DFT results

compound & space group & system & method & remark & result \\
\hline
orthorhombic PtSi & Pnma & dilute Mg solute & r2SCAN & it replaces Si; with a chemical potential of -0.44 eV for the replaced atom & heat of solution with respect to the pure elemental solute -1.43 eV \\
Zr4O5N2 & I4cm & at 600 K & r2SCAN & - & frequency at 50% cumulative lattice thermal conductivity for 100 nm grains 72 cm-1; frequency at 90% cumulative lattice thermal conductivity for 100 nm grains 243 cm-1 \\
cubic Zn3BeTe4 & #215 & - & r2SCAN+rVV10 & - & specific heat capacity at 300 K 0.263 J/g·K \\
orthorhombic Ag2CdSiS4 & #31 & - & r2SCAN & signs depend on the cell's orientation & SHG coefficient d33 16.1 pm/V; SHG coefficient d32 -4.78 pm/V; SHG coefficient d31 -3.21 pm/V \\
Sc2RuRhCo4C2 & I4/mmm & - & PBEsol+DMFT & - & largest paramagnetic-state d-shell local moment at long times 0.342 μ_B; largest instantaneous d-electron local moment 1.484 μ_B; mass enhancement m*/m 1.741 \\
orthorhombic Ca3Sn2O7 & #36 & - & HSE06 & - & V/N 13.0 Å³ per atom \\
BaCaMg2Sn2 & P-3m1 & - & r2SCAN & metallic, and in good metals electrons carry most of the heat & bulk-to-shear modulus ratio 1.32; speed of longitudinal sound waves 4.21 km/s; shear sound velocity 2.59 km/s; mean sound speed 2.85 km/s; characteristic Debye temperature Θ 273 K; glass limit of κ_lat 0.54 W m-1 K-1 \\
monoclinic Rb2PbCd2Se4 & #12 & - & r2SCAN+rVV10 & - & hole mass along the b-axis 0.57 m_e; m*_h,∥c 0.88 m_e; hole effective mass perpendicular to the bc plane 21 m_e \\
orthorhombic BiTa3O10 & #25 & (0 1 2) surface plane & r2SCAN & may be polar & E_surf 0.81 J/m² \\
rhombohedral Rb2Mo(IO3)6 & #148 & - & r2SCAN & - & Neel temperature 20 K; T_MFA 28 K; Weiss constant θ -28 K; magnon bandwidth 7.3 meV; highest magnon speed 5.2 km/s; smallest spin wave velocity 4.2 km/s \\
BaAg2GeS4 & I-42m & - & a search for surface states (r2SCAN) & may differ on a face or cut of like energy & computed band gap narrowing due to unoccupied surface states 0.00 eV; computed extent of occupied surface states into the band gap 0.00 eV; computed energy range of the band gap covered by surface states 0.00 eV \\
orthorhombic ScNpO3 & #62 & - & HSE06 & - & computed E_g^dir 3.19 eV \\
rhombohedral Pu2TeF4 & #166 & - & r2SCAN+U & - & main component V_zz of the EFG tensor at Te 6.27 ×10²¹ V/m²; quadrupole asymmetry parameter for tellurium 0.00 \\
orthorhombic Sr6RhPt & #38 & - & r2SCAN+rVV10 & - & volume-normalised absorption cross-section of a small spherical particle in water over 400–700 nm 36 μm²/μm³; volume-normalised absorption cross-section of a small spherical particle in water over 700–1350 nm 8.1 μm²/μm³ \\
tetragonal Rb2NiO2 & #139 & (0 0 1) surface plane & HSE06, as a correction to r2SCAN+rVV10 & about 1.0 eV more on a face of like energy & surface ionisation energy calculated with HSE06 4.30 eV; surface hybrid-functional (HSE06) electron affinity at the most stable facet 0.24 eV \\
orthorhombic Cs2PdBi2 & #64 & - & optB86b-vdW & - & density 7.12 g/cc; energy above the convex hull of competing phases 75 meV atom⁻¹; Fermi-level density of states 0.06 per eV per atom \\